Simulation summary

DFT-HSE06 gives free holes in HoRbS2 (space group R-3m) a max. power factor/τ (T = 300 K) of 12 ×10¹⁰ W/(m K² s), a max. power factor/τ (T = 600 K) of 25 ×10¹⁰ W/(m K² s) and a max. power factor/τ (T = 900 K) of 44 ×10¹⁰ W/(m K² s). DFT-HSE06 predicts that Al3ZnAsSe4 (space group P1) has a calculated min. direct gap of 3.293 eV.